Computed values

Hg3O2(SO4) (P-1)
functional: r2SCAN+rVV10
magnetic moment: 0.0 μB per atom